Q: What does DFT-r2SCAN give for MgTi2Pt2CuZn2 [P-4m2, #115]?
A: The formation energy is -0.56 eV per atom.

Q: What does r2SCAN+rVV10 shifted to the HSE06 gap give for Tl4PbSe3 [P4/ncc, #130]?
A: The calculated onset above band gap is 0.85 eV, the onset of direct absorption at 10 per μm is 1.67 eV, the direct absorption at 589 nm is 35 per μm and the efficiency of an ideal solar cell 0.5 μm thick by direct absorption is 5.0 %.

Task: estimate the r2SCAN with HSE06 band edges result for LaSi deposited on Si(001), with Ca segregated at the interface (remark: this method failed its lab check).
Answer: electron barrier 0.22 eV and hole barrier 0.90 eV

Q: What does DFT-r2SCAN give for Rh6CuIn5 [Cmmm, #65] (remark: metallic, and in good metals electrons carry most of the heat)?
A: The bulk over shear modulus is 2.34, the longitudinal sound speed is 5.01 km/s, the transverse sound speed is 2.61 km/s, the mean sound speed is 2.92 km/s, the Debye temperature is 346 K and the minimum lattice thermal conductivity is 0.90 W/(m K).

Task: estimate the r2SCAN+U result for O3-sodium cobalt oxide [R-3m, #166] (at 300 K).
Answer: median speed (heat carriers along the best direction) 3.5 km/s and median lifetime (heat carriers along the best direction) 9.3 ps

Task: estimate the WC result for Ni2Cu [P-3m1, #164].
Answer: magnetic moment 0.31 μB per atom

Q: What does r2SCAN+rVV10 give for Cs3RbPb2Sn2 [P23]?
A: The shear modulus is 4 GPa and the Young's modulus is 12 GPa.

Q: What does DFT-HSE06 give for NdErSe3 [Cmcm] (remark: 4f levels left out)?
A: The calculated band gap is 1.08 eV.

Q: What does DFT-HSE06 give for a substitutional aluminum impurity at the yttrium site neighboring a substitutional germanium impurity at the yttrium site (Al_Y–Ge_Y) in cubic yttrium(III) oxide (remark: some electrons of Al_Y–Ge_Y(-3) may be the host's own)?
A: The transition level above valence band (-1/-3) is 5.28 eV and the transition level below conduction band (-1/-3) is 0.37 eV.

Task: estimate the TASK result for Sr2Sn3O8 [P63mc].
Answer: calculated band gap 3.76 eV

Q: What does DFT-r2SCAN give for Ni2Cu3Zn2 [P-1, #2]?
A: The quadrupole coupling size (Zn) is 2.63 MHz and the highest NQR line (Zn) is 0.732 MHz.

Task: estimate the r2SCAN with HSE06 band edges result for Al on Mg's site in Mg2HfO4 [C2/m] (remark: further charges may be stable).
Answer: transition level above valence band (+1/0) 4.93 eV and transition level below conduction band (+1/0) 0.55 eV

Q: What does DFT-HSE06 give for C18H20CuN6O14 [P-1, #2]?
A: The calculated least direct gap is 3.04 eV.

Task: estimate the DFT-r2SCAN result for VMnCoIr [Pmmm, #47].
Answer: plasma frequency 4.06 eV, rms Fermi velocity 4.16 ×10⁵ m/s, resistivity times mean free path 12.9 ×10⁻¹⁶ Ω m², lowest plasma frequency 3.34 eV, highest plasma frequency 4.38 eV and resistivity times mean free path along best axis 11.2 ×10⁻¹⁶ Ω m²

Q: What does r2SCAN+rVV10 give for the TiN(001)–KCl(110) interface?
A: The spacing is 2.84 Å.

Q: What does PET-MAD-S 1.6 (machine-learned potential) give for TaTi2Si3C6 [P3m1, #156]?
A: The lowest optical phonon at the zone centre (negative if imaginary) is 74.10 cm⁻¹.

Q: What does DFT-HSE06 give for eta-trimanganese dinitride?
A: The volume is 11.3 Å³ per atom.

Task: estimate the optB88-vdW result for In3Se4 [C2/m, #12].
Answer: formation energy -0.51 eV per atom

Q: What does r2SCAN+rVV10 shifted to the HSE06 gap give for caesium selenocyanate [Pnma, #62]?
A: The refractive index at long wavelengths is 1.82, the electronic permittivity is 3.32, the refractive index at 589 nm is 1.87, the birefringence at long wavelengths is 0.275, the birefringence at 589 nm is 0.311 and the Abbe number is 24.

Task: estimate the r2SCAN + SOC result for electrons in Y3ScO6 [Ia-3].
Answer: Seebeck coefficient at 300 K (doping 1e+18 per cm³) -448 μV/K, Seebeck coefficient at 300 K (doping 1e+19 per cm³) -254 μV/K, Seebeck coefficient at 300 K (doping 1e+20 per cm³) -94 μV/K and Seebeck coefficient at 300 K (doping 1e+21 per cm³) -26 μV/K

Q: What does HSE06 + SOC give for the junction between Al0.1875Ga0.8125N and Al0.125Ga0.875N, coherently strained to (0001)-oriented Al0.1875Ga0.8125N?
A: The electron barrier from the first layer into the second is -0.0704 eV, the calculated first layer's gap is 3.60 eV and the calculated second layer's gap is 3.50 eV.

Q: What does DFT-PBEsol give for Ta5W [P4/mmm]?
A: The lowest optical phonon at the zone centre (negative if imaginary) is 55.59 cm⁻¹.

Task: estimate the DFT-HSE06 result for interstitial H in beta-SnSe [Cmcm] (remark: By its imaginary polar vibration the perfect crystal would distort at 0 K, and these numbers are for the undistorted form).
Answer: transition level above valence band (+1/0) 0.48 eV and transition level below conduction band (+1/0) 0.00 eV

Q: What does r2SCAN+rVV10 give for C10H4F2 [P21/c, #14]?
A: The shear modulus is 6.0 GPa, the Young's modulus is 15.5 GPa, the Poisson ratio is 0.29, the density is 1.57 g/cm³, the hydrostatic bulk modulus is 12.0 GPa and the universal anisotropy index is 0.98.